Task: estimate the r2SCAN meta-GGA result for Pt5GaAl2 (space group No. 55).
Answer: Pt 5d PDOS at EF (states/eV/Pt atom) 0.29, Ga 4s PDOS at EF (states/eV/Ga atom) 0.044, Ga 4p PDOS at EF (states/eV/Ga atom) 0.10 and Al 3p PDOS at EF (states/eV/Al atom) 0.30

Task: estimate the r2SCAN meta-GGA result for Mg2HfNb3N6 (space group No. 12).
Answer: density of electronic states at εF 0.28 per eV per atom

Task: estimate the r2SCAN meta-GGA result for Ba6Ag5Zn (space group No. 65).
Answer: n(Ba 5p) per atom summed over filled states 6.0, band center ε_5p − EF of occupied Ba states -14.34 eV, n(Ag 4d) per atom summed over filled states 9.9, band center ε_4d − EF of occupied Ag states -4.84 eV, n(Zn 3d) per atom summed over filled states 10 and band center ε_3d − EF of occupied Zn states -7.25 eV

Task: estimate the r2SCAN meta-GGA result for Mg5TaIr6 (space group Immm).
Answer: ρ × λ (worst axis) 15.7 ×10⁻¹⁶ Ω m²

Q: What does r2SCAN meta-GGA give for Mg4Pd3Cu (space group No. 166)?
A: The unscreened plasma energy of the conduction electrons is 7.74 eV, the unscreened plasma energy (minimum over polarisation directions) is 7.49 eV, the energy of the lowest-lying plasmon is 12.28 eV, the localised surface plasmon Q factor (−ε1/ε2) for 633 nm light is 2.1, the solar absorptance of an opaque sample is 20 % and the daylight transmittance of a 10 nm film is 48 %.

Task: estimate the HSE06 hybrid DFT result for Rb3PaU2Te6 (space group No. 12).
Answer: theoretical VBM–CBM gap 0.00 eV

Q: What does DFT-LDA give for MnAl4 (space group No. 87)?
A: The GBT spin-spiral twist rate is 0 ° per nm.

Task: estimate the r2SCAN meta-GGA result for Li2PmCoH8 (space group No. 164) (remark: 4f levels left out).
Answer: theoretical VBM–CBM gap 1.41 eV

Q: What does r2SCAN+U give for Ba2Gd2Co4O11 (space group No. 10)?
A: The average partial charge on barium by Bader partitioning is 1.57 e, the average partial charge on gadolinium by Bader partitioning is 2.20 e, the average partial charge on cobalt by Bader partitioning is 1.56 e and the average partial charge on oxygen by Bader partitioning is -1.25 e.

Q: What does r2SCAN meta-GGA give for Ta3Cr2Ru (space group P4/mmm)?
A: The real part of the dielectric function at 633 nm is 11 and the imaginary relative permittivity (2nk) at 633 nm is 29.

Task: estimate the r2SCAN with HSE06 band edges result for v(O) in Rb2SbB3O8 (space group No. 14) (atomic position 4e: 0.05, 0.65, 0.71) (remark: further charges may be stable).
Answer: ZPL of the conduction-band-to-defect transition (initial charge state +1) 3.27 eV, lattice relaxation energy for electron capture by the +1 charge state 1.57 eV, average phonon energy ⟨ħω⟩ for electron trapping at a defect of charge +1 79 meV, classical barrier for electron capture by multiphonon emission at a center of charge +1 0.46 eV, luminescence peak if a centre of charge +1 captures an electron radiatively 1.70 eV and emission FWHM at room temperature for electron capture in charge state +1 0.87 eV

Q: What does r2SCAN+rVV10 give for KBaSb (space group No. 189)?
A: The volume per atom is 40.1 Å³ per atom.